The aluminum-tantalum pair (Al_{Hf}–Ta_{Hf}) in baddeleyite-type hafnium oxide was studied in HSE06 (remark: the host may rearrange around Al_Hf–Ta_Hf(+2); shallow levels aren't counted), where its maximum stable charge equals 2 e.
LuBi2O4Cl (P4/mmm) was studied in r2SCAN, where its magnitude of the Bi quadrupole coupling constant equals 279 MHz, its maximum bismuth nuclear quadrupole resonance (NQR) frequency equals 46.5 MHz, its Vzz(O) equals 5.87 ×10²¹ V/m², its oxygen electric field gradient (EFG) asymmetry parameter equals 0.98, its magnitude of the O quadrupole coupling constant equals 3.64 MHz and its maximum oxygen nuclear quadrupole resonance (NQR) frequency equals 0.965 MHz.
Within r2SCAN, intermetallic ScTaFe₂ (Fm-3m, #225) is found to have a perceptual lightness L* of 77, a redness (a*) of 1, a colour coordinate b* of -1 and a chroma C* of 1.
LiSr₂Si₃ (lithium strontium silicide) (Fddd, #70) was studied in HSE06 + spin-orbit coupling, where its intrinsic carrier conc. (T = 300 K) equals 2.9e+19 cm⁻³, its intrinsic carrier conc. (T = 600 K) equals 8.8e+19 cm⁻³ and its intrinsic carrier conc. (T = 900 K) equals 1.8e+20 cm⁻³.
Within HSE12+SOC, B2 AuMg (Pm-3m) is found to have a mean density of states in a window of roughly ±0.2 eV centred on EF of 0.239 states/eV per atom and a Fermi velocity averaged over the Fermi surface of 15.39 10⁵ m/s.
Sr2VN3 (C2/c) was studied in r2SCAN, where its m* of holes at 32° from the a-axis equals 0.90 m_e, its hole effective mass at 32° from the normal to the ab plane equals 1.6 m_e and its hole eff. mass (b direction) equals 4.3 m_e.
Ba7Ca2Mn5O20 (R-3m) was studied in r2SCAN+U, where its incompressibility equals 95 GPa.
Within r2SCAN with HSE06 band edges, europium on the cadmium site (Eu_{Cd}) in AgCd₂GaS₄ (silver cadmium gallium sulfide) (Pmn2₁, #31) is found to have a (+/0) level relative to the valence band maximum of 0.86 eV and a (+/0) level's depth below the conduction band minimum of 1.36 eV.
Within r2SCAN, the (100) face of PrOs₄B₄ (praseodymium osmium boride) (P4₂/n, #86) (B termination above B and Os) is found to have a work function of 5.1 eV.
Tungsten on the molybdenum site (W_{Mo}) (site 1 of 3) in HfMoN₂ (hafnium molybdenum nitride) (P312, #149) (site fraction 1/9) was studied in LDA, where its mean density of states in a window of roughly ±0.4 eV centred on EF equals 0.327 states/eV per atom.
Ruddlesden-Popper Ba₂ZrS₄ was studied in r2SCAN+rVV10, where its E above hull equals 0.0 meV atom⁻¹, its cohesive energy (E_coh) equals 5.50 eV atom⁻¹ and its ρ_calc equals 4.23 g/cm³.
Within r2SCAN+rVV10 with HSE06 band edges, antisite tellurium on the mercury sublattice (Te_{Hg}) in ordered Hg₀.₅Cd₀.₅Te (Pmn2₁, #31) is found to have a (2+/+) level relative to the valence band maximum of 0.00 eV, a (2+/+) level's depth below the conduction band minimum of 0.72 eV, a (+/0) level relative to the valence band maximum of 0.14 eV and a (+/0) level's depth below the conduction band minimum of 0.58 eV.
Within r2SCAN+rVV10, Y₂BiAs (yttrium bismuth arsenide) (P6₃/mmc, #194) is found to have a mean atomic volume of 28 Å³/atom.
CaMgIn₄S₈ (calcium magnesium indium sulfide) (R3m, #160) was studied in r2SCAN, where its CBM effective mass equals 0.16 m_e.
GaAl2BP4 (Pmm2) (at 3 GPa) was studied in TASK, where its calculated smallest valence-to-conduction band gap at the same k-point equals 1.590 eV.
Within HSE06 + spin-orbit coupling, Ba₃Hf₂Se₇ (barium hafnium selenide) (I4/mmm, #139) is found to have a ratio of a-axis electrical conductivity to relaxation time at 600 K without doping of 0.0013 ×10¹⁸ per Ω m s, a ratio of a-axis electrical conductivity to relaxation time at 900 K without doping of 0.053 ×10¹⁸ per Ω m s, a σc/τ (undoped, 600 K) of 0.00016 ×10¹⁸ per Ω m s and a σc/τ (undoped, 900 K) of 0.0038 ×10¹⁸ per Ω m s.